First-principles data

r²SCAN+rVV10 run on Zr-Ti-Nb-O glass (cation ratio Zr:Ti:Nb = 50:39:11) (remark: a learned potential made the glass) finished: average Born dynamical charge of niobium = 5.73 e, average Born dynamical charge of oxygen = -2.56 e, average Born dynamical charge of titanium = 4.97 e, average Born dynamical charge of zirconium = 5.40 e
r²SCAN+rVV10 run on MgGa2Se4 (I-4), at 600 K finished: frequency at which the normalised accumulated lattice thermal conductivity for 100 nm crystallites reaches 50% = 46 1/cm, frequency at which the normalised accumulated lattice thermal conductivity for 100 nm crystallites reaches 90% = 97 1/cm
DFT-r2SCAN run on La₂YScS₆ (P2₁/c, No. 14) finished: wavenumber of the most intense infrared band = 213 1/cm, intensity of the strongest IR band = 983 km/mol, total intensity of the IR-active modes = 6810 km/mol, ωLO,max = 372 1/cm
r²SCAN+U run on (NH₄)₂NaFeF₆ (Fm-3m, No. 225) finished: Bader volume averaged over Na sites = 8.3 Å3, Bader volume averaged over Fe sites = 7.0 Å3, Bader volume averaged over N sites = 14.7 Å3, Bader volume averaged over H sites = 2.3 Å3, Bader volume averaged over F sites = 15.3 Å3
DFT-r2SCAN run on YMn₂SiN (Cmcm, No. 63) finished: mean atomic volume = 14.2 Å³ per atom
r²SCAN+rVV10 run on CuN₄O₁₀ (P2₁/m, No. 11) finished: calculated slope of the minimum direct gap vs. ln(V/V0) = -0.29 eV, volume dependence of the magnetic moment, ∂ln m/∂ln V = 0.03, hydrostatic bulk modulus = 24.4 GPa
DFT-HSE06 run on LaZnB₅O₁₀ (lanthanum zinc pentaborate) (P2₁/c, No. 14), (10-1) slab, terminated by O over O, B (out of BO₂), 2 O (out of BO₂), O, B, BO, Zn, B and LaO₃, from the bulk band edges finished: surface ionization potential (IP) = 8.46 eV
r²SCAN with the gap of HSE06, with independent particles run on MnAl₂Si (P4₂/mnm, No. 136) finished: extinction coefficient κ of the film at a wavelength of 365 nm = 2.13, n_film(365 nm) = 3.69
DFT-r2SCAN run on Ba₂Ag₂Au (Amm2, No. 38) finished: average Ba Bader charge = 1.23 e, average Ag Bader charge = -0.71 e, average Au Bader charge = -1.03 e
DFT-r2SCAN run on Ba₄YCo₃O₁₂ (C2/m, No. 12), (110) slab, terminated by Ba over O finished: electron work function = 3.92 eV
DFT-PBEsol run on LaTiN₂ (P4/nmm, No. 129) finished: formation enthalpy = -1.59 eV atom⁻¹
DFT-r2SCAN run on Ca₂ZnRhO₆ (C2/m, No. 12) finished: calculated Eg = 0.41 eV
r²SCAN+rVV10 shifted to the HSE06 gap run on Cs₃LaNp₂Se₆ (C2/m, No. 12) finished: calculated absorption edge offset above Eg = 0.21 eV, absorption threshold for vertical transitions at α = 10 μm⁻¹ = 2.37 eV, direct contribution to the absorption coefficient at 589 nm = 6.1 per μm, ideal solar cell efficiency η (thickness L = 0.5 μm, direct absorption) = 22.2 %
DFT-r2SCAN run on Hf₄CoPd (P4/mcc, No. 124) finished: magnetization M = 0.00 Bohr magnetons per atom
GW (G0W0 from r²SCAN) run on Be₂SnGeAs₄ (I-4, No. 82) finished: calculated Eg = 1.51 eV
DFT-r2SCAN run on Sr3Pd2 (R-3) finished: single-crystal elastic constant C11 = 47.8 GPa, single-crystal elastic constant C12 = 16.9 GPa, single-crystal elastic constant C13 = 22.0 GPa, single-crystal elastic constant C33 = 59.6 GPa, single-crystal elastic constant C44 = 16.5 GPa, single-crystal elastic constant C14 = -2.0 GPa
DFT (LDA) run on CsCl-type ScZn, (110) slab, slab thickness = 11.7 Å finished: electron work function = 3.37 eV
DFT-r2SCAN run on Cs4Sn(SH)3(SeH)3 (R3c) finished: STH binding energy = 0.77 eV, hole polaron level depth (ε_pol − E_VBM) = 2.20 eV
r²SCAN+rVV10 run on Cs₂KAlCl₆ (Fm-3m, No. 225) finished: effective mass of electrons = 0.47 m_e
r²SCAN with HSE06 band edges run on Mg₆TiO₈ (Fm-3m, No. 225), O-site N, Wyck. 24e, frac. coords [0.23, 0, 0] finished: zero-phonon line energy E_ZPL for capture of an electron by the defect with charge 0 = 3.18 eV, relaxation energy for electron capture in charge state 0 = 1.12 eV, mean phonon energy of the q → q − 1 electron-capture transition with q = 0 = 75 meV, Huang–Rhys factor S (lower bound, electron capture, q = 0) = 14.8, peak emission energy Eem for electron capture at charge 0 (if radiative) = 2.06 eV
DFT-r2SCAN run on Sc₂Zn₂Ga (P4/mbm, No. 127) finished: ε2^inter(0.5 eV) = 39, ε2^inter(0.75 eV) = 25, ε2^inter(1 eV) = 25, ε2^inter(1.25 eV) = 30, ε2^inter(1.5 eV) = 29, ε2^inter(2 eV) = 17
DFT-r2SCAN run on Pd₃SnTe (Pmc2₁, No. 26) finished: N_4d(EF) of Pd in states/(eV·Pd atom) = 0.29, N_5s(EF) of Sn in states/(eV·Sn atom) = 0.087, N_5p(EF) of Sn in states/(eV·Sn atom) = 0.48, N_5s(EF) of Te in states/(eV·Te atom) = 0.040, N_5p(EF) of Te in states/(eV·Te atom) = 0.60
EAM (force field) run on PtCu3 (Pm-3m), -1% biaxial strain in the (110) plane finished: total energy per atom referenced to zero strain = 2.007 meV per atom, average in-plane stress (σxx + σyy)/2 (tensile > 0) = -2.772 GPa
DFT-r2SCAN run on Mg₂Ga (Cmcm, No. 63) finished: Bader volume averaged over Mg sites = 8.4 Å3, Bader volume averaged over Ga sites = 42.3 Å3
HSE06 with spin–orbit coupling run on MgZn₂O₃ (Imm2, No. 44), holes finished: absolute Seebeck coefficient S(T = 300 K) at doping level N = 1e+18 cm⁻³ = 619 μV/K, absolute Seebeck coefficient S(T = 300 K) at doping level N = 1e+19 cm⁻³ = 422 μV/K, absolute Seebeck coefficient S(T = 300 K) at doping level N = 1e+20 cm⁻³ = 237 μV/K, absolute Seebeck coefficient S(T = 300 K) at doping level N = 1e+21 cm⁻³ = 110 μV/K
DFT-r2SCAN run on Ba5Ru2O9Br2 (P63/mmc), at 600 K finished: 50% thermal conductivity accumulation frequency = 42 1/cm, 90% thermal conductivity accumulation frequency = 474 1/cm
DFT-r2SCAN run on C14 SrMg₂, (10-10) slab, terminated by Sr₂Mg over 2 Mg finished: electron work function = 2.77 eV
DFT-r2SCAN run on LuCoC (P4/mmm, No. 123), (210) slab finished: electron work function = 3.12 eV
r²SCAN+rVV10 run on MnAs(10-10) on NaCl(100) (remark: this method failed a lab check: work of separation) finished: ideal work of separation (W_sep) = 0.210 J/m^2
r²SCAN+U+rVV10 run on RbTlV₂Cl₈ (R-3, No. 148) finished: energy above the ground-state hull = 100 meV per atom, density ρ = 3.15 g/cm3, SOC-corrected formation energy = -1.492 eV atom⁻¹
DFT-r2SCAN run on ordered Mg₀.₇₅Cd₀.₂₅S (P-43m, No. 215) (remark: signs depend on the cell's orientation) finished: piezoelectric constant e14 = 0.30 C/m²
DFT-r2SCAN run on BiSiAsO₆ (P312, No. 149) finished: formation enthalpy = -1.90 eV atom⁻¹